Calculated properties

Formula	Symmetry	Method	Result
Sc2Rh6P	Fm-3m	r2SCAN	conventional cell volume (36 atoms) 547.2 Å³
CaMg3Zn	I4mm	SevenNet-0 (machine-learned potential)	conventional cell volume 256.4 Å³; number of formula units Z 2
orthorhombic tridymite (silicon(IV) oxide)	C222_1	non-SCC DFTB (tight binding)	conventional cell volume 333.7 Å³; number of formula units Z 8
ordered AlP0.2As0.8	R3m	PBE	conventional cell volume (hexagonal axes, 30 atoms) 689.5 Å³; volume per atom 22.98 Å³
cubic ZrO2	Fm-3m	LDA	conventional cell volume 127.0 Å³; number of atoms in the cell 12; volume per atom 10.58 Å³
Pb7SSe4Te2	R-3m	GFN1-xTB (tight binding)	conventional cell volume (hexagonal axes, Z = 3) 1118 Å³
Co5SiP2	P1	r2SCAN+rVV10	conventional cell volume (Z = 10) 878.4 Å³
FeS4	P2_1/c	PBE	conventional cell volume (20 atoms) 434.4 Å³; volume per atom 21.72 Å³